Calculated properties

Task: estimate the DFT-r2SCAN result for Mg3Pd2Zn3 (space group Cmcm).
Answer: real permittivity ε′ at 633 nm -16 and imaginary part of the dielectric constant at a wavelength of 633 nm 9.5

Q: What does DFT-r2SCAN give for tetragonal Cu$_{3}$MnS$_{4}$ (space group I$\bar{4}$2m)?
A: The real permittivity ε′ at 633 nm is 2.4 and the imaginary part of the dielectric constant at a wavelength of 633 nm is 0.91.

Q: What does DFT-r2SCAN give for rhombohedral In$_{3}$Ga$_{3}$Sn (space group R$\bar{3}$)?
A: The real permittivity ε′ at 633 nm is -43 and the imaginary part of the dielectric constant at a wavelength of 633 nm is 26.

Task: estimate the DFT-r2SCAN result for Pd5Ga3 (space group Pbam).
Answer: real permittivity ε′ at 633 nm -6.7 and imaginary part of the dielectric constant at a wavelength of 633 nm 19

Q: What does DFT-r2SCAN give for rhombohedral Fe$_{6}$ZnInN$_{2}$ (space group R$\bar{3}$m)?
A: The real permittivity ε′ at 633 nm is 5.0 and the imaginary part of the dielectric constant at a wavelength of 633 nm is 14.

Q: What does DFT-r2SCAN give for cubic PdGaGe (space group F$\bar{4}$3m)?
A: The real permittivity ε′ at 633 nm is 1.3 and the imaginary part of the dielectric constant at a wavelength of 633 nm is 19.

Q: What does r2SCAN+rVV10 give for monoclinic AgMgSn$_{2}$Te$_{4}$ (space group P2/m)?
A: The real permittivity ε′ at 633 nm is 15 and the imaginary part of the dielectric constant at a wavelength of 633 nm is 20.

Task: estimate the DFT-r2SCAN result for ScSb2 (space group Pnma).
Answer: real permittivity ε′ at 633 nm 10 and imaginary part of the dielectric constant at a wavelength of 633 nm 26